First-principles data

With PBE, we obtain for O2 Pd1 [No. 60] a conventional cell volume of 129.6 Å³, a number of formula units Z of 4 and a volume per atom of 10.80 Å³. Calculations on Br2 La1 S2 Sb1 [No. 14] with PBE+D3 yield a unit cell volume of 1313 Å³, a number of formula units Z of 8 and a volume per atom of 27.36 Å³. With r²SCAN+D3(BJ), we obtain for t-ZrO2 a unit cell volume of 67.12 Å³, a number of formula units Z of 2 and a volume per atom of 11.19 Å³. With vdW-DF3-opt2, we obtain for C1 Cr2 Ga1 [No. 194] a volume of the unit cell (8 atoms) of 87.92 Å³. With r2SCAN, we obtain for double perovskite Ba2CaIrO6 a unit cell volume of 586.4 Å³, a number of formula units Z of 4 and a volume per atom of 14.66 Å³. Calculations on Hf1 S3 Se3 Ti2 [No. 146] with r²SCAN+D4 yield a cell volume (hexagonal axes, Z = 3) of 595.4 Å³. Calculations on Al2 Ni5 Ti3 [No. 123] with PBEsol yield a volume of the unit cell of 126.0 Å³ and a number of formula units Z of 1. With vdW-DF3-opt1, we obtain for Ta3VW4 [P4/mmm] a cell volume V (Z = 1) of 128.2 Å³. Calculations on As2 Ca1 Mg2 [No. 164] with PBEsol yield a cell volume V (5 atoms) of 114.7 Å³ and a volume per atom of 22.95 Å³. Calculations on Hf1 Pt1 S1 Se3 [No. 6] with MACE-MPA-0+D3(BJ) (machine-learned potential) yield a cell volume V (Z = 1) of 130.2 Å³ and a volume per atom of 21.70 Å³. Calculations on O6 Si2 Sn1 [No. 21] with rigid-ion Morse (force field) yield a cell volume V of 302.6 Å³ and a number of formula units Z of 2. Calculations on Cu1 O2 Sc1 [No. 187] with PBEsol yield a unit cell volume of 48.16 Å³, a number of atoms in the cell of 4 and a volume per atom of 12.04 Å³.